L12 Pd₃Sc (Pm3̄m, no. 221) was studied in DFT-PBEsol, where its intrinsic resistivity at 300 K equals 11.8 μΩ cm.
tetragonal Al₄Zn₂TiHf (P4/mmm, no. 123) was studied in DFT (r2SCAN), where its intrinsic resistivity at 300 K equals 7.2 μΩ cm.
tetragonal WTiGe₂ (P4mm, no. 99) was studied in DFT-PBEsol, where its intrinsic resistivity at 300 K equals 17.8 μΩ cm.
C15 Rh₂La (Fd3̄m, no. 227) was studied in DFT (r2SCAN), where its intrinsic resistivity at 300 K equals 28.6 μΩ cm.